DFT results

[DFT (r2SCAN)] rhombohedral CoIrTe6 (R-3, No. 148): CIE L* = 82, CIELAB a* (+ red, − green) = -2, CIELAB b* = 2, chroma in the CIE L*a*b* colour space = 4
[DFT (r2SCAN)] hexagonal BLaNi4 (P6/mmm, No. 191): CIE L* = 81, CIELAB a* (+ red, − green) = -1, CIELAB b* = 6, chroma in the CIE L*a*b* colour space = 6
[DFT (r2SCAN)] orthorhombic Ag2Al6Cu (Immm, No. 71): CIE L* = 71, CIELAB a* (+ red, − green) = -1, CIELAB b* = -23, chroma in the CIE L*a*b* colour space = 23
[DFT (r2SCAN)] orthorhombic AlY (Cmcm, No. 63): CIE L* = 79, CIELAB a* (+ red, − green) = 1, CIELAB b* = 5, chroma in the CIE L*a*b* colour space = 5